Calculated properties

With r2SCAN, we obtain for intermetallic Hf2Ir3Al9 (Cmcm) a 450 nm reflectance of 50 %, a 550 nm reflectance of 53 %, a 633 nm reflectance of 55 % and a 650 nm reflectance of 54 %.
With r2SCAN, we obtain for intermetallic Ti3Ru4Zn (R-3m) a 450 nm reflectance of 60 %, a 550 nm reflectance of 57 %, a 633 nm reflectance of 57 % and a 650 nm reflectance of 56 %.
Calculations on Ba2Pd6SiB (R-3m) with r2SCAN yield a 450 nm reflectance of 43 %, a 550 nm reflectance of 50 %, a 633 nm reflectance of 49 % and a 650 nm reflectance of 48 %.
Calculations on intermetallic La6RuRhPt2 (R3) with r2SCAN yield a 450 nm reflectance of 49 %, a 550 nm reflectance of 48 %, a 633 nm reflectance of 50 % and a 650 nm reflectance of 51 %.
Calculations on Sr3Ni6Si2P4 (Immm) with r2SCAN yield a 450 nm reflectance of 33 %, a 550 nm reflectance of 46 %, a 633 nm reflectance of 54 % and a 650 nm reflectance of 56 %.
With r2SCAN, we obtain for intermetallic FeNi5Zn4 (P4/mmm) a 450 nm reflectance of 50 %, a 550 nm reflectance of 57 %, a 633 nm reflectance of 62 % and a 650 nm reflectance of 63 %.
With r2SCAN, we obtain for Ba2PtGe (barium platinum germanide) (P21/m) a 450 nm reflectance of 39 %, a 550 nm reflectance of 40 %, a 633 nm reflectance of 38 % and a 650 nm reflectance of 39 %.
With r2SCAN, we obtain for NiIr2Zn (C2/m) a 450 nm reflectance of 59 %, a 550 nm reflectance of 63 %, a 633 nm reflectance of 67 % and a 650 nm reflectance of 68 %.
Calculations on SrPdCuSb2 (I-4m2) with r2SCAN yield a 450 nm reflectance of 51 %, a 550 nm reflectance of 44 %, a 633 nm reflectance of 45 % and a 650 nm reflectance of 45 %.
Calculations on Ta2NiP (tantalum nickel phosphide) (Amm2) with r2SCAN yield a 450 nm reflectance of 49 %, a 550 nm reflectance of 55 %, a 633 nm reflectance of 54 % and a 650 nm reflectance of 54 %.
Calculations on La4Bi2N (lanthanum bismuth nitride) (I4/mmm) with r²SCAN+rVV10 yield a 450 nm reflectance of 33 %, a 550 nm reflectance of 35 %, a 633 nm reflectance of 33 % and a 650 nm reflectance of 32 %.
Calculations on Rb5GaAs2 (rubidium gallium arsenide) (R-3m) with r²SCAN+rVV10 yield a 450 nm reflectance of 22 %, a 550 nm reflectance of 10 %, a 633 nm reflectance of 5 % and a 650 nm reflectance of 4 %.
Calculations on CaNb4O6 (calcium niobium oxide) (P4/mmm) with r2SCAN yield a 450 nm reflectance of 31 %, a 550 nm reflectance of 46 %, a 633 nm reflectance of 41 % and a 650 nm reflectance of 40 %.
Calculations on intermetallic BaIrZn2Ga (P4/mmm) with r2SCAN yield a 450 nm reflectance of 44 %, a 550 nm reflectance of 39 %, a 633 nm reflectance of 37 % and a 650 nm reflectance of 36 %.
With r2SCAN, we obtain for intermetallic LaIn5 (Immm) a 450 nm reflectance of 73 %, a 550 nm reflectance of 76 %, a 633 nm reflectance of 76 % and a 650 nm reflectance of 76 %.
Calculations on CuNi2O4 (copper nickel oxide) (Fd-3m) with r²SCAN+U yield a 450 nm reflectance of 26 %, a 550 nm reflectance of 24 %, a 633 nm reflectance of 41 % and a 650 nm reflectance of 44 %.